First-principles data

Formula	Space group	Functional	Remark	Result
Mn4Ni3Al	Imm2	DFT-r2SCAN	-	unit cell volume 198.7 Å³; number of atoms in the cell 16; volume per atom 12.42 Å³
Ti2TlInSn2	Pm	DFT-PBEsol	-	unit cell volume 123.7 Å³; number of formula units Z 1
HgMoF6	Fm-3m	rev-vdW-DF2	doubtful	unit cell volume (Z = 4) 1123 Å³
HfNi3Si3Ge	Pm	PET-OMat-S (machine-learned potential)	-	unit cell volume (8 atoms) 110.2 Å³
gallium borate	Pnma	DFT-r2SCAN	-	unit cell volume (20 atoms) 177.0 Å³
Sc3Y2GaN6	P-6m2	r2SCAN+D3(BJ)	-	unit cell volume (12 atoms) 171.2 Å³
Ra2SiO4	Pnma	DFT-HSE06	-	unit cell volume 480.2 Å³; number of atoms in the cell 28; volume per atom 17.15 Å³
Mn2FeGaN	P4/mmm	DFT-r2SCAN	-	unit cell volume (5 atoms) 60.64 Å³